Simulation summary

| Compound | Space group | Method | Result |
|---|---|---|---|
| NaBiSn2O6 | R3, rhombohedral | LDA | unit cell volume (hexagonal axes, 30 atoms) 380.7 Å³ |
| LuOBr | Pmmn | rev-vdW-DF2 | unit cell volume (Z = 2) 137.0 Å³ |
| Gd3In3Si | Imm2, orthorhombic | PET-OMat-S (machine-learned potential) | volume of the conventional unit cell (14 atoms) 373.5 Å³; volume per atom 26.68 Å³ |
| BaSrFeO4 | Cmcm, orthorhombic | r2SCAN+U | unit-cell volume 396.2 Å³; number of atoms in the cell 28 |
| Zr3Ru | Immm, orthorhombic | HSE06 | conventional cell volume 160.4 Å³; number of atoms in the cell 8; volume per atom 20.06 Å³ |
| Ag16Hg7RhGe8S32 | P1 | r2SCAN | unit-cell volume (Z = 1) 1470 Å³ |
| CoIr3 | Pm-3m, cubic | PET-OMat-S (machine-learned potential) | unit cell volume 54.60 Å³; number of formula units Z 1; volume per atom 13.65 Å³ |
| Sc3CoC4 | Immm | r2SCAN | unit cell volume 176.6 Å³; number of formula units Z 2; volume per atom 11.04 Å³ |
| NiMnO3 | R3, rhombohedral | PET-OMat-S (machine-learned potential) | volume of the unit cell (hexagonal axes) 297.0 Å³; number of atoms in the cell 30 |
| Tl2BeGeTe4 | I-42m, tetragonal | r2SCAN+rVV10 | cell volume 471.8 Å³; number of formula units Z 2 |
| CoPa6Br15 | Im-3m, cubic | r2SCAN+U+rVV10 | cell volume (Z = 2) 1448 Å³ |
| Hf3W3Ge2Si | P-62m | r2SCAN | cell volume V (9 atoms) 150.9 Å³ |
| Sn2O3 | R-3, rhombohedral | vdW-DF3-opt2 | volume of the conventional unit cell (hexagonal axes, Z = 6) 516.0 Å³ |
| CaB6O10 | P21/c, monoclinic | r2SCAN | unit cell volume (68 atoms) 694.3 Å³; volume per atom 10.21 Å³ |
| Ca3GeO5 | P-43m | SevenNet-l3i5+D3(BJ) (machine-learned potential) | cell volume V 129.2 Å³; number of atoms in the cell 9 |
| Ba6SbS2Br3 | C2/m, monoclinic | r2SCAN+rVV10 | unit cell volume 865.4 Å³; number of formula units Z 2 |